Calculated properties

BaSnF6(11-20)/rhombohedral Al2O3(0001) interface | r2SCAN+rVV10 | work of separation: 0.833 J/m² | shortest distance across: 1.80 Å | interface dipole: 1.21 eV
SnSe(010) (Cmcm)/BaSnO3(110) interface, coincidence cell 3 | r2SCAN+rVV10 | work of separation: 0.785 J/m² | shortest distance across: 2.09 Å | interface dipole: -0.0893 eV
Ta(110) on LiTaO3(10−10) (lithium niobate structure) | r2SCAN+rVV10 (remark: this method failed a lab check: a work of adhesion's change between two substrates) | work of separation: 2.23 J/m² | work of adhesion (at most twice the metal's surface energy): 2.23 J/m² | contact angle: 103 degrees
Pt(111)/NbSb2(10-1) interface, coincidence cell 2 | r2SCAN+rVV10 | work of separation: 2.48 J/m² | shortest distance across: 2.51 Å | contact potential: 1.01 eV
Ia-3 Gd2O3(110) on Fm-3m Cs2ZrCl6(110) | r2SCAN+rVV10 | work of separation: 0.312 J/m² | shortest distance across: 2.76 Å | interface dipole: -0.633 eV
Im-3m Cr(100) on P42/mnm V8N(100) | r2SCAN+rVV10 | work of separation: 4.24 J/m² | shortest distance across: 2.32 Å
Ca(110)/OsSi(110) interface | r2SCAN+rVV10 (remark: this method failed a lab check: work of separation) | work of separation: 2.77 J/m²
ZrSi2(010)/Sr2GeSe4(100) interface | r2SCAN+rVV10 (remark: this method failed a lab check: work of separation) | work of separation: 1.58 J/m²
AlF3(10-11)/ε-GaSe(0001) interface | r2SCAN+rVV10 | work of separation: 0.147 J/m² | shortest distance across: 3.06 Å | interface dipole: 0.186 eV
Rb2PtS2(001)/Ba4Sb2O(001) interface | r2SCAN+rVV10 | work of separation: 0.53 J/m² | shortest distance across: 3.21 Å | interface dipole: -2.57 eV
Pt3Sn(111) on a GaN(11−20) substrate | r2SCAN+rVV10 (remark: this method failed its lab check) | work of separation: 2.23 J/m² | work of adhesion (at most twice the metal's surface energy): 2.23 J/m² | contact angle: 72 degrees
YGa2(0001)/body-centered cubic W(110) interface, coincidence cell 2 | r2SCAN+rVV10 | work of separation: 3.84 J/m² | shortest distance across: 2.54 Å | contact potential: -0.0548 eV
Rh(100)/Ta3N5(110) interface | r2SCAN+rVV10 (remark: this method failed a lab check: work of separation) | work of separation: 2.52 J/m²
La2Hf2O7(110)/TiNb3O6(10-11) interface | r2SCAN+rVV10 | work of separation: 1.35 J/m² | shortest distance across: 1.74 Å | interface dipole: -1.29 eV
triclinic HfZrO4(001) [baddeleyite (001)]/CsCuO(100) interface | r2SCAN+rVV10 | work of separation: 1.14 J/m² | shortest distance across: 2.10 Å | interface dipole: 2.71 eV
W(110) on CaZrO3(001) (orthorhombic perovskite structure) | r2SCAN+rVV10 (remark: this method failed a lab check: a work of adhesion's change between two substrates) | work of separation: 2.17 J/m² | work of adhesion (at most twice the metal's surface energy): 2.17 J/m² | contact angle: 116 degrees
NbP(103)/Ta2O5(110) interface | r2SCAN+rVV10 (remark: this method failed a lab check: work of separation) | work of separation: 0.98 J/m²
Cu(111)/SmRh(111) interface | r2SCAN+rVV10 | work of separation: 3.27 J/m² | shortest distance across: 2.53 Å | contact potential: 1.27 eV
K(110)/InSe(0001) (P-6m2) interface | r2SCAN+rVV10 (remark: this method failed a lab check: work of separation) | work of separation: 0.887 J/m²
Pd3Te2(110)/YSi(010) interface | r2SCAN+rVV10 | work of separation: 2.41 J/m² | shortest distance across: 2.29 Å | contact potential: 2.47 eV
Im-3m W(110) on Fm-3m Pd(110), fit 2 | r2SCAN+rVV10 | work of separation: 4.71 J/m² | shortest distance across: 2.43 Å | contact potential: 0.0569 eV
Fm-3m Co2FeGa(100) on P4mm BaTiO3(100), fit 2 | r2SCAN+rVV10 (remark: this method failed a lab check: work of separation) | work of separation: 3.20 J/m²
BeO(11-20)/hexagonal CdSe(10-10) interface | r2SCAN+rVV10 | work of separation: 0.27 J/m² | shortest distance across: 2.40 Å | interface dipole: -0.39 eV
Bi(0001)/YGe(001) interface | r2SCAN+rVV10 | work of separation: 0.858 J/m² | shortest distance across: 2.99 Å | contact potential: 0.909 eV
Sr4P2O(101)/ZnGeO3(0001) interface | r2SCAN+rVV10 | work of separation: 1.89 J/m² | shortest distance across: 2.29 Å | interface dipole: -1.52 eV
Pt(001) on Hf-ended SrHfO3(101) (orthorhombic perovskite structure) | r2SCAN+rVV10 (remark: this method failed a lab check: a work of adhesion's change between two substrates) | work of separation: 1.84 J/m² | work of adhesion (at most twice the metal's surface energy): 1.84 J/m² | contact angle: 105 degrees
Ta3Al2C(100)/PbTe(100) interface | r2SCAN+rVV10 (remark: this method failed a lab check: work of separation) | work of separation: 1.69 J/m²
Si(110)/Zn2PN3(100) interface | r2SCAN+rVV10 | work of separation: 2.07 J/m² | shortest distance across: 1.80 Å | interface dipole: 1.38 eV
Pb(111)/TiAlN2(001) [rock salt (100)] interface | r2SCAN+rVV10 | work of separation: 1.23 J/m² | shortest distance across: 2.92 Å | contact potential: 2.18 eV
Ti5Si3(10-10)/monoclinic HfZrO4(001) [ferroelectric hafnia (100)] interface | r2SCAN+rVV10 (remark: this method failed a lab check: work of separation) | work of separation: 2.72 J/m²
In(101)/Nb(110) interface, coincidence cell 2 | r2SCAN+rVV10 | work of separation: 2.64 J/m² | shortest distance across: 2.86 Å | contact potential: -0.660 eV
Pm-3m TiRu(110) on F-43m SiGe(110) | r2SCAN+rVV10 (remark: this method failed a lab check: work of separation) | work of separation: 3.63 J/m²